Simulation summary

Q: What does GGA-PBEsol give for ordered Sn0.25Si0.25Ge0.5 (P-4m2)?
A: The entropy at 298.15 K is 32.10 J/(mol K).

Task: estimate the PET-OMAD-S (machine-learned potential) result for CdGaSbSe (R3m).
Answer: entropy at 298.15 K 163.40 J/(mol K)

Task: estimate the r²SCAN result for indium phosphate (InPO4) (I4_1/amd).
Answer: entropy at 298.15 K 97.02 J/(mol K)

Task: estimate the r²SCAN result for layered hexagonal MgMoN2 (at 6 GPa).
Answer: entropy at 298.15 K 46.48 J/(mol K)

Q: What does r²SCAN give for MoRh (P-6m2)?
A: The entropy at 298.15 K is 64.30 J/(mol K).

Q: What does PET-OMAD-S (machine-learned potential) give for ordered MgSe0.5Te0.5 (P3m1)?
A: The entropy at 298.15 K is 74.20 J/(mol K).

Task: estimate the GGA-PBEsol result for NbAl (P6_3/mmc).
Answer: entropy at 298.15 K 56.80 J/(mol K)

Q: What does r²SCAN give for B8 barium oxide (BaO)?
A: The entropy at 298.15 K is 67.60 J/(mol K).
In experiments on BaO (Fm-3m), the standard entropy is 70.42 J/(mol K) (298 K).

Q: What does PET-OMAD-S (machine-learned potential) give for YAu2 (I4/mmm)?
A: The entropy at 298.15 K is 136.20 J/(mol K).

Q: What does GGA-PBEsol give for TaZrB4 (P6/mmm)?
A: The entropy at 298.15 K is 80.46 J/(mol K).

Q: What does PET-OMAD-S (machine-learned potential) give for Al2Se5 (I4/m)?
A: The entropy at 298.15 K is 237.44 J/(mol K).

Q: What does r²SCAN give for Ba2CaTe3 (P-3m1)?
A: The entropy at 298.15 K is 282.90 J/(mol K).

Task: estimate the PET-OMAD-S (machine-learned potential) result for HfO2 (P42/nmc) (at 7.5 GPa).
Answer: entropy at 298.15 K 57.81 J/(mol K)
As measured, HfO2 (phase not stated) at ambient pressure has a standard entropy of 59.3 J/(mol K) (298 K).

Task: estimate the PET-OMAD-S (machine-learned potential) result for copper indium diselenide (CuInSe2) (P3m1).
Answer: entropy at 298.15 K 164.12 J/(mol K)
As measured, CuInSe2 (I-42d) has a standard entropy of 163 J/(mol K) (298 K, EMF).

Task: estimate the PET-OMAD-S (machine-learned potential) result for K2HgSnTe4 (I-42m).
Answer: entropy at 298.15 K 396.40 J/(mol K)

Q: What does r²SCAN give for lutetium monotelluride (LuTe) (P-6m2)?
A: The entropy at 298.15 K is 91.08 J/(mol K).

Task: estimate the PET-OMAD-S (machine-learned potential) result for BaCa2Bi2 (P-3m1).
Answer: entropy at 298.15 K 238.65 J/(mol K)

Q: What does GGA-PBEsol give for delafossite PdCoO2?
A: The entropy at 298.15 K is 65.32 J/(mol K).

Task: estimate the PET-OMAD-S (machine-learned potential) result for δ′-niobium nitride (NbN) (P6_3/mmc) (at 10 GPa).
Answer: entropy at 298.15 K 30.38 J/(mol K)
When NbN (phase not stated) at ambient pressure is measured, the standard entropy is 8.25 cal/(mol K) (298 K).

Q: What does PET-OMAD-S (machine-learned potential) give for MoPt (P4/mmm)?
A: The entropy at 298.15 K is 69.98 J/(mol K).

Q: What does GGA-PBEsol give for wurtzite InP (P63mc)?
A: The entropy at 298.15 K is 64.96 J/(mol K).
In the lab, InP (F-43m) shows a standard entropy of 59.8 J/(mol K) (298 K).

Task: estimate the r²SCAN result for 4H-silicon carbide (SiC) (at 7.5 GPa).
Answer: entropy at 298.15 K 15.700 J/(mol K)
As measured, SiC (phase not stated) at ambient pressure has a standard entropy of 16.54 J/(mol K) (298 K).

Task: estimate the GGA-PBEsol result for cadmium cyanamide (CdCN2) (R-3m).
Answer: entropy at 298.15 K 85.04 J/(mol K)

Task: estimate the PET-OMAD-S (machine-learned potential) result for magnesium nitride (Mg3N2) (P6_3/mmc).
Answer: entropy at 298.15 K 83.15 J/(mol K)
In the lab, Mg3N2 (Ia-3) shows a standard entropy of 87.9 J/(mol K) (298 K).

Task: estimate the r²SCAN result for diindium pentatelluride (In2Te5) (I4/m).
Answer: entropy at 298.15 K 332.78 J/(mol K)

Q: What does r²SCAN give for CaAl2As2 (R-3m)?
A: The entropy at 298.15 K is 144.70 J/(mol K).

Q: What does r²SCAN give for Ti2N2S (P-3m1)?
A: The entropy at 298.15 K is 87.80 J/(mol K).

Task: estimate the r²SCAN result for NbVMo2 (P4/mmm).
Answer: entropy at 298.15 K 113.24 J/(mol K)

Q: What does r²SCAN give for PtS-type platinum(II) oxide (PtO)?
A: The entropy at 298.15 K is 43.64 J/(mol K).

Q: What does r²SCAN give for WC-type ruthenium monoboride (RuB)?
A: The entropy at 298.15 K is 31.54 J/(mol K).

Q: What does GGA-PBEsol give for O3-sodium cobalt oxide (NaCoO2) (R-3m)?
A: The entropy at 298.15 K is 60.56 J/(mol K).

Q: What does GGA-PBEsol give for Sc2RuIr (P4/mmm)?
A: The entropy at 298.15 K is 123.60 J/(mol K).